Crystal & Space group & Functional & Result \\
\hline
CeBiPuO2 (cerium bismuth plutonium oxide) & I4mm & r2SCAN meta-GGA & density of states at the Fermi energy including spin-orbit interaction 0.75 per eV per atom \\
Ba2Sc2Bi2S (barium scandium bismuth sulfide) & I4/mmm & r2SCAN+rVV10 & density of states at the Fermi energy including spin-orbit interaction 0.92 per eV per atom \\
Ca4SiBi & C2/c & r2SCAN meta-GGA & density of states at the Fermi energy including spin-orbit interaction 0.22 per eV per atom \\
Ca-Ni-Pt compound Ca3Ni7Pt2 & R-3m & r2SCAN meta-GGA & density of states at the Fermi energy including spin-orbit interaction 0.63 per eV per atom; cohesive energy per atom with spin-orbit coupling (SOC) 4.30 eV per atom \\
MgZrSb2 (magnesium zirconium antimonide) & P-3m1 & r2SCAN+rVV10 & density of states at the Fermi energy including spin-orbit interaction 0.32 per eV per atom \\
Sc-Hf-Ru compound Sc5HfRu6 & Immm & r2SCAN meta-GGA & density of states at the Fermi energy including spin-orbit interaction 0.65 per eV per atom; cohesive energy per atom with spin-orbit coupling (SOC) 5.85 eV per atom \\
HgSe (mercury selenide) & P6_3/m & r2SCAN+rVV10 & density of states at the Fermi energy including spin-orbit interaction 0.008 per eV per atom \\
La-Pt-Ag compound La7Pt2Ag2 & Imm2 & r2SCAN meta-GGA & density of states at the Fermi energy including spin-orbit interaction 0.92 per eV per atom \\